Calculated properties

When Ge2Os3RuTi2 [P4/nmm, tetragonal] is calculated with r2SCAN, the compression modulus is 270 GPa.
When rock-salt CaO [Fm-3m] is calculated with PBEsol, the compression modulus is 116 GPa. Measurements on CaO (Fm-3m) find a bulk modulus of 111 GPa (halite, static compression).
We ran PET-OMat-S (machine-learned potential) on Al2CoRu [P4/mmm, tetragonal] (1 + 1 superlattice) and found that its compression modulus is 180 GPa.
When antifluorite Li2Te [Fm-3m, cubic] is calculated with PBEsol, the compression modulus is 27 GPa.